* Al2BaGeO6 in C2/c: r²SCAN mean atoms-in-molecules (AIM) charge on Ba 1.64 e, mean atoms-in-molecules (AIM) charge on Al 2.57 e, mean atoms-in-molecules (AIM) charge on Ge 2.47 e, mean atoms-in-molecules (AIM) charge on O -1.54 e
* Ta2ZnGa5 intermetallic in P-4m2: r²SCAN bulk elastic modulus 144 GPa
* film of orthorhombic YF3 (010) on cubic GeTe (100): r2SCAN+rVV10 work of separation W_sep 0.28 J/m^2, shortest interatomic distance across the interface 2.96 angstrom, potential step due to the interface dipole -0.13 eV
* lithium neptunium chloride LiNp2Cl11 in Ibam: r2SCAN+rVV10 energy above hull (E_hull) 100 meV atom⁻¹, cohesive energy per atom 3.65 eV/atom, mass per unit volume 3.14 g/cm3, ΔEf with SOC -1.821 eV/atom
* C9H20Br4ClN in I-4: r2SCAN+rVV10 energy above hull (E_hull) 121 meV atom⁻¹, cohesive energy per atom 3.83 eV/atom, mass per unit volume 2.17 g/cm3
* LaMnO6SrTa in Pc: r2SCAN+U stiffness matrix element C11 246 GPa, stiffness matrix element C12 107 GPa, stiffness matrix element C13 114 GPa, stiffness matrix element C22 214 GPa, stiffness matrix element C23 107 GPa, stiffness matrix element C33 227 GPa
* gallium aluminum sulfide GaAlS3 in Cmc21: rev-vdW-DF2 formation enthalpy -1.0 eV/atom
* lithium manganese tungsten oxide Li4MnW3O12 in P2: r2SCAN+U average volume per atom 11 Å³/atom